At the r2SCAN with independent particles and HSE06's gap, at long wavelengths level, defect chalcopyrite CdAl₂Te₄ shows a static birefringence Δn (IPA) of 0.010 and a n(0) (IPA) of 2.71.